| Compound | Space group | Theory | Result |
|---|---|---|---|
| PdAuSiSb | No. 156 | WC | average DOS within approximately ±0.2 eV of the Fermi level 0.399 states/eV per atom; Fermi-surface average of v_F 8.539 10⁵ m/s |
| rock-salt scandium nitride | - | DFT-PBEsol | average DOS within approximately ±0.2 eV of the Fermi level 0.029 states/eV per atom; arithmetic mean of the Voigt and Reuss shear moduli 167.2 GPa; VRH Young's modulus 398.0 GPa; elastic modulus C11 429.5 GPa; elastic modulus C12 106.5 GPa; elastic modulus C44 171.1 GPa |